1. MgAlSn [I4/mmm, No. 139]: r²SCAN net magnetization 0.00 μB/atom
2. Li10Hg2S7 [Fmm2]: HSEsol net magnetization 0.00 μB/atom
3. Hf5MoCo4 [P4/mmm, No. 123], +3% shear, axes [100] and [001]: PBEsol net magnetization 0.14 μB/atom
4. MgCeSn [I4/mmm], +2% biaxial strain in the (100) plane: LDA+SOC net magnetization 0.28 μB/atom
5. MgSnAsP [I2_12_12_1, No. 24]: HSEsol net magnetization 0.00 μB/atom
6. TlSr20Au7O32 [I-42m, No. 121]: r²SCANh net magnetization 0.00 μB/atom
7. Ta5WSb2 [P4/mmm, No. 123]: r²SCAN net magnetization 0.00 μB/atom
8. Ti2TaNb [P4/mmm]: r²SCAN net magnetization 0.00 μB/atom
9. manganese aluminum [Pm-3m, No. 221], -1.5% uniaxial deformation along [111]: PBEsol net magnetization 0.93 μB/atom
10. CuMgV2O6 [Pca2_1, No. 29]: r²SCAN+U (remark: the magnetic order is undecided) net magnetization 0.10 μB/atom
11. ScTi [Pmmn, No. 59]: r²SCAN net magnetization 0.00 μB/atom
12. Sc3Se [Pnma, No. 62]: r²SCAN net magnetization 0.00 μB/atom